Within r²SCAN+U, titanium(III) oxide (space group C2/m, #12) is found to have a mean electron effective mass of 4.60 m_e.
rubidium dimolybdate (space group Ama2, #40) was studied in r²SCAN, where its energy above hull equals 6 meV/atom, its cohesive energy equals 5.21 eV/atom and its density equals 4.00 g/cm³.
RbCeBr$_5$ (space group C2/c, #15) was studied in r²SCAN+rVV10, where its volume equals 35.6 Å³/atom.
Within r²SCAN+U, CaV$_5$O$_7$ (space group P2$_1$/c, #14) is found to have a bulk over shear modulus of 2.54, a longitudinal sound speed of 7.40 km/s, a transverse sound speed of 3.76 km/s, a mean sound speed of 4.21 km/s, a Debye temperature of 575 K and a minimum lattice thermal conductivity of 1.7 W/(m K).
YNiF$_5$ (space group C2/c, #15) was studied in Boltzmann equation in the hybrid HSE06 (remark: without scattering by spins), where its ratio of the best direction's lattice thermal conductivity to the worst's at 300 K by the Boltzmann equation in HSE06 equals 1.92, its lattice thermal conductivity in its worst direction at 300 K by the Boltzmann equation in HSE06 equals 3.72 W/(m K), its mean lattice thermal conductivity at 300 K by the Boltzmann equation in HSE06 equals 5.06 W/(m K) and its mean lattice thermal conductivity in HSE06 at 300 K in grains of 20 nm equals 2.88 W/(m K).
Within r²SCAN+rVV10, La4GaPS2 (space group P2/m, monoclinic) is found to have a unscreened plasma energy of free electrons of 2.09 eV, a least unscreened plasma energy over polarisations of 2.00 eV, a lowest plasmon of 11.75 eV, a sunlight absorbed by an opaque piece of 59 %, a daylight through a 10 nm film of 56 % and a width of hyperbolic range of 0.00 eV.
When Mg2Ge (Fm-3m) is measured, the shear modulus is 46.8 GPa (Voigt average from measured stiffnesses). magnesium germanide (space group Pnma, #62) was studied in r²SCAN, where its shear modulus equals 29 GPa and its Young's modulus equals 75 GPa.
GdTa3O9 (space group P-1) was studied in r²SCAN, where its mean electron effective mass equals 0.68 m_e.